First-principles data

## AgAuO2 (P21/c), Ag on Au's site
r²SCAN with HSE06 band edges results
remark: further charges may be stable
zero-phonon line (ZPL) for hole capture at q = -1: 1.44 eV
reorganisation energy λ for hole capture by a centre of charge -1: 0.16 eV
mean phonon energy Eph for capture of a hole by the -1 charge state: 48 meV
lower bound on the Huang–Rhys factor S for hole capture in charge state -1: 3.2
classical hole capture barrier from the configuration coordinate diagram (initial charge -1): 2.66 eV
emission maximum assuming radiative hole capture by a center of charge -1: 1.29 eV

## YBiO₃ (R3c), interstitial Y (Yᵢ)
r²SCAN with HSE06 band edges results
zero-phonon line (ZPL) for hole capture at q = +2: 2.69 eV
reorganisation energy λ for hole capture by a centre of charge +2: 1.64 eV
mean phonon energy Eph for capture of a hole by the +2 charge state: 24 meV
lower bound on the Huang–Rhys factor S for hole capture in charge state +2: 67.2
classical hole capture barrier from the configuration coordinate diagram (initial charge +2): 0.17 eV
emission maximum assuming radiative hole capture by a center of charge +2: 1.05 eV

## Na₂PtH₆ (Fm-3m), interstitial H (Hᵢ)
r²SCAN with HSE06 band edges results
zero-phonon line (ZPL) for hole capture at q = -1: 3.80 eV
reorganisation energy λ for hole capture by a centre of charge -1: 0.70 eV
emission maximum assuming radiative hole capture by a center of charge -1: 3.09 eV

## Y4Zr3O12 (P-1), N on O's site, site 2i at 0.17 0.43 0.57
r²SCAN with HSE06 band edges results
zero-phonon line for electron capture in charge state 0: 3.78 eV
E_rel (e⁻ capture at q = 0): 1.30 eV
average vibrational quantum for electron capture by a centre of charge 0: 54 meV
Huang–Rhys factor (lower bound) for electron capture in the 0 charge state: 24.1
free-to-bound emission peak (radiative electron capture, initial q = 0): 2.48 eV

## cadmoselite (cadmium selenide), Ti substitutional on Cd (Ti_Cd)
r²SCAN+rVV10 with HSE06 band edges results
zero-phonon line for electron capture in charge state +2: 0.83 eV
E_rel (e⁻ capture at q = +2): 0.30 eV
average vibrational quantum for electron capture by a centre of charge +2: 23 meV
Huang–Rhys factor (lower bound) for electron capture in the +2 charge state: 12.7
classical CC-diagram barrier to nonradiative electron trapping by a defect of charge +2: 0.24 eV
free-to-bound emission peak (radiative electron capture, initial q = +2): 0.53 eV

## trirutile zinc antimonate, interstitial O (Oᵢ)
r²SCAN with HSE06 band edges results
zero-phonon line for electron capture in charge state +1: 2.14 eV
E_rel (e⁻ capture at q = +1): 1.98 eV
average vibrational quantum for electron capture by a centre of charge +1: 38 meV
Huang–Rhys factor (lower bound) for electron capture in the +1 charge state: 52.2
classical CC-diagram barrier to nonradiative electron trapping by a defect of charge +1: 0.00 eV

## Ba₃AlF₉ (Pnma), interstitial F (Fᵢ)
r²SCAN with HSE06 band edges results
zero-phonon line for electron capture in charge state 0: 6.72 eV
E_rel (e⁻ capture at q = 0): 2.64 eV
free-to-bound emission peak (radiative electron capture, initial q = 0): 4.08 eV
emission bandwidth at 300 K for electron capture by a center of charge 0: 0.99 eV

## SrCa₃Hf₄O₁₂ (Pm), Ce substitutional on Ca (Ce_Ca), on the 1b lattice site at 0.98, 0.5, 0.91
r²SCAN with HSE06 band edges results
zero-phonon line for electron capture in charge state +2: 3.33 eV
E_rel (e⁻ capture at q = +2): 0.96 eV
average vibrational quantum for electron capture by a centre of charge +2: 63 meV
Huang–Rhys factor (lower bound) for electron capture in the +2 charge state: 15.2
classical CC-diagram barrier to nonradiative electron trapping by a defect of charge +2: 1.45 eV
free-to-bound emission peak (radiative electron capture, initial q = +2): 2.37 eV

## BaSi₄O₉ (P321), interstitial Ba (Baᵢ)
r²SCAN with HSE06 band edges results
remark: further charges may be stable
zero-phonon line (ZPL) for hole capture at q = +1: 4.73 eV
reorganisation energy λ for hole capture by a centre of charge +1: 0.42 eV
mean phonon energy Eph for capture of a hole by the +1 charge state: 83 meV
lower bound on the Huang–Rhys factor S for hole capture in charge state +1: 5.0
classical hole capture barrier from the configuration coordinate diagram (initial charge +1): 11.17 eV
emission maximum assuming radiative hole capture by a center of charge +1: 4.31 eV

## brannerite-type zinc metavanadate (C2/m), vanadium antisite on the Zn site
r²SCAN with HSE06 band edges results
zero-phonon line (ZPL) for hole capture at q = +1: 1.97 eV
reorganisation energy λ for hole capture by a centre of charge +1: 0.45 eV
mean phonon energy Eph for capture of a hole by the +1 charge state: 102 meV
lower bound on the Huang–Rhys factor S for hole capture in charge state +1: 4.4
classical hole capture barrier from the configuration coordinate diagram (initial charge +1): 1.31 eV
emission maximum assuming radiative hole capture by a center of charge +1: 1.53 eV

## TaO(PO4) (Pnma), O vacancy, site 4a at 0 0 0
r²SCAN with HSE06 band edges results
remark: further charges may be stable; By its imaginary polar vibration the perfect crystal would distort at 0 K, and these numbers are for the undistorted form
zero-phonon line (ZPL) for hole capture at q = +1: 3.54 eV
reorganisation energy λ for hole capture by a centre of charge +1: 1.20 eV
mean phonon energy Eph for capture of a hole by the +1 charge state: 102 meV
classical hole capture barrier from the configuration coordinate diagram (initial charge +1): 1.15 eV
emission maximum assuming radiative hole capture by a center of charge +1: 2.35 eV
free-to-bound emission linewidth at 300 K (hole capture in charge state +1): 0.84 eV

## olivine-type Mg2SiS4 (Pnma), S vacancy, site 8d at 0.17 0.52 0.25
r²SCAN with HSE06 band edges results
remark: further charges may be stable
zero-phonon line for electron capture in charge state +1: 2.30 eV
average vibrational quantum for electron capture by a centre of charge +1: 40 meV

## LiNbO3-type zinc metastannate (R3c), Zn vacancy defect (v_Zn)
r²SCAN with HSE06 band edges results
remark: further charges may be stable
zero-phonon line for electron capture in charge state -1: 1.77 eV
E_rel (e⁻ capture at q = -1): 0.94 eV
average vibrational quantum for electron capture by a centre of charge -1: 53 meV
Huang–Rhys factor (lower bound) for electron capture in the -1 charge state: 17.6
classical CC-diagram barrier to nonradiative electron trapping by a defect of charge -1: 0.18 eV
free-to-bound emission peak (radiative electron capture, initial q = -1): 0.83 eV

## cubic hafnium pyrovanadate (Pa-3), Nb substitutional on Hf (Nb_Hf)
r²SCAN with HSE06 band edges results
remark: further charges may be stable
zero-phonon line (ZPL) for hole capture at q = 0: 3.33 eV
reorganisation energy λ for hole capture by a centre of charge 0: 0.77 eV
mean phonon energy Eph for capture of a hole by the 0 charge state: 100 meV
lower bound on the Huang–Rhys factor S for hole capture in charge state 0: 7.7
classical hole capture barrier from the configuration coordinate diagram (initial charge 0): 2.12 eV
emission maximum assuming radiative hole capture by a center of charge 0: 2.56 eV

## aluminium fluoride (AlF₃) (Cmcm), Be substitutional on Al (Be_Al), Wyckoff site 4a, x = 0, y = 0, z = 0
r²SCAN with HSE06 band edges results
remark: further charges may be stable
zero-phonon line for electron capture in charge state 0: 6.45 eV
E_rel (e⁻ capture at q = 0): 2.19 eV
average vibrational quantum for electron capture by a centre of charge 0: 64 meV
Huang–Rhys factor (lower bound) for electron capture in the 0 charge state: 34.4
classical CC-diagram barrier to nonradiative electron trapping by a defect of charge 0: 2.07 eV
free-to-bound emission peak (radiative electron capture, initial q = 0): 4.26 eV

## MgB₂C₂ (Cmce), C vacancy defect (v_C), 8f site, fractional coordinates 0, 0.08, 0.77
r²SCAN with HSE06 band edges results
remark: further charges may be stable
zero-phonon line for electron capture in charge state +2: 0.97 eV
E_rel (e⁻ capture at q = +2): 0.18 eV
average vibrational quantum for electron capture by a centre of charge +2: 76 meV
Huang–Rhys factor (lower bound) for electron capture in the +2 charge state: 2.4
classical CC-diagram barrier to nonradiative electron trapping by a defect of charge +2: 0.85 eV
free-to-bound emission peak (radiative electron capture, initial q = +2): 0.79 eV

## H-type lanthanum disilicate (P-1), N substitutional on O (N_O), Wyck. 2i, x/a = 0.3, y/b = 0.9, z/c = 0.98
r²SCAN with HSE06 band edges results
zero-phonon line for electron capture in charge state 0: 4.66 eV
E_rel (e⁻ capture at q = 0): 1.42 eV
average vibrational quantum for electron capture by a centre of charge 0: 72 meV
Huang–Rhys factor (lower bound) for electron capture in the 0 charge state: 19.6
free-to-bound emission peak (radiative electron capture, initial q = 0): 3.24 eV

## BeCdSi₂P₄ (I-4), Be vacancy defect (v_Be)
r²SCAN with HSE06 band edges results
remark: further charges may be stable
zero-phonon line for electron capture in charge state +1: 1.14 eV
E_rel (e⁻ capture at q = +1): 1.12 eV

## CaTi₂O₅ (Pbam), H interstitial (Hᵢ)
r²SCAN with HSE06 band edges results
zero-phonon line (ZPL) for hole capture at q = 0: 3.69 eV
reorganisation energy λ for hole capture by a centre of charge 0: 0.65 eV
mean phonon energy Eph for capture of a hole by the 0 charge state: 83 meV
lower bound on the Huang–Rhys factor S for hole capture in charge state 0: 7.8
classical hole capture barrier from the configuration coordinate diagram (initial charge 0): 3.58 eV
emission maximum assuming radiative hole capture by a center of charge 0: 3.05 eV

## Ba₂BiInSe₅ (Cmc2₁), N substitutional on Se (N_Se), Wyckoff site 4a, x = 0, y = 0.04, z = 0.63
r²SCAN+rVV10 with HSE06 band edges results
remark: further charges may be stable
zero-phonon line for electron capture in charge state 0: 1.46 eV
E_rel (e⁻ capture at q = 0): 0.40 eV
average vibrational quantum for electron capture by a centre of charge 0: 19 meV
Huang–Rhys factor (lower bound) for electron capture in the 0 charge state: 20.5
classical CC-diagram barrier to nonradiative electron trapping by a defect of charge 0: 0.71 eV
free-to-bound emission peak (radiative electron capture, initial q = 0): 1.06 eV

## Y₃BiO₃ (C2/m), Cl substitutional on O (Cl_O), Wyck. 4i, x/a = 0.06, y/b = 0, z/c = 0.19
r²SCAN with HSE06 band edges results
zero-phonon line for electron capture in charge state 0: 0.39 eV
E_rel (e⁻ capture at q = 0): 0.33 eV
average vibrational quantum for electron capture by a centre of charge 0: 25 meV
Huang–Rhys factor (lower bound) for electron capture in the 0 charge state: 13.0
classical CC-diagram barrier to nonradiative electron trapping by a defect of charge 0: 0.00 eV

## alpha-quartz silica, Bi substitutional on Si (Bi_Si)
hybrid DFT (HSE06) results
zero-phonon line for electron capture in charge state 0: 4.40 eV
E_rel (e⁻ capture at q = 0): 1.10 eV
average vibrational quantum for electron capture by a centre of charge 0: 99 meV
classical CC-diagram barrier to nonradiative electron trapping by a defect of charge 0: 2.48 eV
free-to-bound emission peak (radiative electron capture, initial q = 0): 3.30 eV
emission bandwidth at 300 K for electron capture by a center of charge 0: 0.79 eV

## BaCuSF (P4/nmm), interstitial H
r²SCAN with HSE06 band edges results
remark: further charges may be stable
zero-phonon line for electron capture in charge state 0: 1.42 eV
E_rel (e⁻ capture at q = 0): 0.68 eV
free-to-bound emission peak (radiative electron capture, initial q = 0): 0.74 eV
emission bandwidth at 300 K for electron capture by a center of charge 0: 0.54 eV

## kyanite-type Al2GeO5 (P-1), interstitial O
r²SCAN with HSE06 band edges results
zero-phonon line (ZPL) for hole capture at q = -2: 3.30 eV
emission maximum assuming radiative hole capture by a center of charge -2: 1.81 eV

## RbNa₂BO₃ (Pmmn), Si substitutional on B (Si_B)
r²SCAN with HSE06 band edges results
zero-phonon line (ZPL) for hole capture at q = 0: 2.43 eV
reorganisation energy λ for hole capture by a centre of charge 0: 1.69 eV
mean phonon energy Eph for capture of a hole by the 0 charge state: 61 meV
lower bound on the Huang–Rhys factor S for hole capture in charge state 0: 27.9
classical hole capture barrier from the configuration coordinate diagram (initial charge 0): 0.08 eV

## Rb₂Cu₂TiS₄ (P4₂/mcm), Mg substitutional on Cu (Mg_Cu)
r²SCAN with HSE06 band edges results
remark: further charges may be stable
zero-phonon line (ZPL) for hole capture at q = 0: 1.65 eV
reorganisation energy λ for hole capture by a centre of charge 0: 0.33 eV
mean phonon energy Eph for capture of a hole by the 0 charge state: 38 meV
lower bound on the Huang–Rhys factor S for hole capture in charge state 0: 8.5
classical hole capture barrier from the configuration coordinate diagram (initial charge 0): 1.33 eV
emission maximum assuming radiative hole capture by a center of charge 0: 1.32 eV

## Cu₂In₂TeS₃ (C2), H interstitial (Hᵢ)
r²SCAN with HSE06 band edges results
remark: further charges may be stable
zero-phonon line (ZPL) for hole capture at q = -1: 0.83 eV
reorganisation energy λ for hole capture by a centre of charge -1: 0.15 eV
emission maximum assuming radiative hole capture by a center of charge -1: 0.68 eV

## ferroelectric orthorhombic zirconium dioxide, P substitutional on O (P_O), Wyckoff site 4a, x = 0.13, y = 0.43, z = 0.36
r²SCAN with HSE06 band edges results
remark: further charges may be stable
zero-phonon line (ZPL) for hole capture at q = -1: 3.09 eV
mean phonon energy Eph for capture of a hole by the -1 charge state: 59 meV
emission maximum assuming radiative hole capture by a center of charge -1: 2.19 eV

## luzonite-type In₀.₂₅Ga₀.₇₅P (P-43m), In vacancy defect (v_In)
r²SCAN with HSE06 band edges results
remark: further charges may be stable
zero-phonon line (ZPL) for hole capture at q = -3: 1.15 eV
reorganisation energy λ for hole capture by a centre of charge -3: 0.16 eV
mean phonon energy Eph for capture of a hole by the -3 charge state: 24 meV
lower bound on the Huang–Rhys factor S for hole capture in charge state -3: 6.6
classical hole capture barrier from the configuration coordinate diagram (initial charge -3): 1.56 eV
emission maximum assuming radiative hole capture by a center of charge -3: 0.99 eV

## germanium monoxide (GeO) (Pca2₁), Cl substitutional on O (Cl_O)
r²SCAN+rVV10 with HSE06 band edges results
remark: further charges may be stable
zero-phonon line (ZPL) for hole capture at q = -1: 1.59 eV
reorganisation energy λ for hole capture by a centre of charge -1: 0.72 eV
mean phonon energy Eph for capture of a hole by the -1 charge state: 30 meV
classical hole capture barrier from the configuration coordinate diagram (initial charge -1): 0.26 eV
emission maximum assuming radiative hole capture by a center of charge -1: 0.86 eV
free-to-bound emission linewidth at 300 K (hole capture in charge state -1): 0.48 eV

## AgBiSCl₂ (Cmcm), F substitutional on S (F_S)
r²SCAN with HSE06 band edges results
zero-phonon line (ZPL) for hole capture at q = 0: 1.55 eV
reorganisation energy λ for hole capture by a centre of charge 0: 1.00 eV
mean phonon energy Eph for capture of a hole by the 0 charge state: 14 meV
lower bound on the Huang–Rhys factor S for hole capture in charge state 0: 69.4
classical hole capture barrier from the configuration coordinate diagram (initial charge 0): 0.08 eV
emission maximum assuming radiative hole capture by a center of charge 0: 0.56 eV

## lithium hafnate (Li₂HfO₃) (C2/c), Li antisite on the Hf site (Li_Hf)
r²SCAN with HSE06 band edges results
zero-phonon line for electron capture in charge state -2: 4.00 eV
E_rel (e⁻ capture at q = -2): 1.52 eV
average vibrational quantum for electron capture by a centre of charge -2: 58 meV
Huang–Rhys factor (lower bound) for electron capture in the -2 charge state: 26.5
classical CC-diagram barrier to nonradiative electron trapping by a defect of charge -2: 1.01 eV
free-to-bound emission peak (radiative electron capture, initial q = -2): 2.48 eV